First-principles data

CsNaS (P4_2/mmc, No. 131) by GAM -> directional harmonic mean hole mass ⟨1/mh*⟩⁻¹ 2.185 m0, C11 20.75 GPa, C12 20.18 GPa, C13 8.95 GPa, C33 31.54 GPa
Fr2FeF6 (I4/mmm) by r2SCAN+SOC -> μ₀M_spin 0.24 T
Cs2K2IrO6 (C2/m) by r2SCAN -> electron effective mass m* 5.70 m0
Pr3Au3Sb4 (I-43d, No. 220) by r2SCAN+rVV10 (remark: 4f levels left out) -> E_hull 0.0 meV atom⁻¹, calculated density 9.74 g/cm3, formation energy per atom including spin-orbit coupling -1.012 eV atom⁻¹
InSbSe2 (R-3m, No. 166), As substituting for Se (As_Se), 1 in every 14 substituted by mBEEF (remark: doubtful: it includes the strain energy of another functional's geometry) -> substitution energy E_sub 0.6 eV
ordered Ba0.5Sr1.5Sn (Pmc2_1, No. 26), conduction-band electrons by r2SCAN+SOC (remark: The undoped crystal's own electrons and holes change the coefficient by 10 μV/K or more up to 10¹⁸ per cm³ at 600 K and up to 10¹⁹ at 900 K, and the second set's often at heavier doping and lower temperature too. Those values hang on the gap, and on giving electrons and holes the same relaxation time. r2SCAN usually makes a gap too narrow) -> maximum power factor divided by relaxation time at room temperature 4.9 ×10¹⁰ W/(m K² s), maximum power factor divided by relaxation time at 600 K 14 ×10¹⁰ W/(m K² s), maximum power factor divided by relaxation time at 900 K 23 ×10¹⁰ W/(m K² s)
InGa2BAs4 (R3m, No. 160), -1.6% (0001) biaxial strain by PBEsol -> mean density of states in a window of roughly ±0.2 eV centred on EF 0.038 states/eV per atom, strain-induced change in total energy 5.286 meV atom⁻¹, direction-averaged in-plane stress σip (positive for tension) -2.505 GPa
Bi6Ti3TeO18 (P1, No. 1), Ti antisite on the Te site (Ti_Te) by r2SCAN with HSE06 band edges (remark: further charges may be stable) -> unpaired-spin count for q = +1 1, unpaired-spin count for q = -2 0.00
Gd2Si2O7 (P4_12_12, No. 92) by r2SCAN -> mean Gd on-site force constant 245 N/m, mean Si on-site force constant 696 N/m, mean O on-site force constant 290 N/m
ordered SrZr0.25Ti0.75O3 (Pmmm, No. 47), p-type transport by r2SCAN+SOC -> maximum power factor divided by relaxation time at room temperature 24 ×10¹⁰ W/(m K² s), maximum power factor divided by relaxation time at 600 K 44 ×10¹⁰ W/(m K² s), maximum power factor divided by relaxation time at 900 K 59 ×10¹⁰ W/(m K² s)
SrCuScSe3 (Cmcm, No. 63) by r2SCAN -> incompressibility 56 GPa
UNi2Si2 (I4/mmm, No. 139) by r2SCAN -> abs. cross section per particle volume (small sphere in water, 400–700 nm) 19 μm²/μm³, abs. cross section per particle volume (small sphere in water, 700–1350 nm) 5.1 μm²/μm³
ordered ZrGe0.5Si0.5 (P2_1/m, No. 11) by r2SCAN -> PDOS(EF) of zirconium 4d orbitals per eV per atom of Zr 0.32, PDOS(EF) of germanium 4s orbitals per eV per atom of Ge 0.006, PDOS(EF) of germanium 4p orbitals per eV per atom of Ge 0.058, PDOS(EF) of silicon 3p orbitals per eV per atom of Si 0.057
ZnCoPuO6 (P-31c) by r2SCAN+U -> in-plane (ab) electron effective mass 8.0 m0, me* along c 6.7 m0
C9H10ClNO2 (P-1, No. 2) by r2SCAN -> r2SCAN band gap without spin-orbit coupling 2.22 eV
C14H12Br2N8O4Pd (P-1, No. 2) by r2SCAN -> r2SCAN band gap without spin-orbit coupling 1.45 eV
Mg2IrSn2 (C2/m, No. 12) by r2SCAN (remark: elastically unstable) -> C46 -1.7 GPa
Nb14VPt (P4/mmm, No. 123), Ti substituting for Nb (Ti_Nb) (site 1 of 5), 1 in every 28 substituted by PBEsol -> mean density of states in a window of roughly ±0.4 eV centred on EF 1.065 states/eV per atom
KNa2CrBr6 (R3, No. 146) by r2SCAN+U+rVV10 -> m*_DOS (electrons) 10 m0, NC (300 K) 8.1e+20 cm⁻³, gap to the next-higher conduction band in the same spin channel 0.01 eV, energy separation to the opposite-spin conduction band minimum 1.55 eV, mh* 11 m0, m*_DOS,h 13 m0
La2CoGeO6 (R-3, No. 148) by r2SCAN+U -> principal EFG component Vzz at the La site 9.82 ×10²¹ V/m², electric field gradient asymmetry η at the lanthanum nucleus 0.00, magnitude of e²qQ/h at the La site 48.9 MHz, highest nuclear quadrupole resonance frequency of lanthanum 10.5 MHz, principal EFG component Vzz at the Co site 10.2 ×10²¹ V/m², electric field gradient asymmetry η at the cobalt nucleus 0.02
Fr2LiMoBr6 (Fm-3m, No. 225) by HSE06 -> largest sphere-integrated Mo moment magnitude 2.26 Bohr magnetons
ordered Al0.5In0.5P0.25As0.25Sb0.5 (Cm, No. 8), uniaxial strain ε = -1.5% along [100] by MACE-MPA-0 (machine-learned potential) -> min. optical phonon freq. at Γ (imag. as negative) 40.58 cm⁻¹
LiV3O8 (P2_1/m, No. 11) by AM05 -> unit-cell edge length a 6.847 Å, b lattice parameter 3.551 Å, unit-cell parameter c 11.764 Å, lattice parameter β 104.96 degrees
scheelite-type NH4ReO4 (I41/a) by r2SCAN+rVV10 -> electron occupation of the 2p subshell per oxygen atom 4.7, mean energy of the filled oxygen 2p states measured from the valence band edge -1.63 eV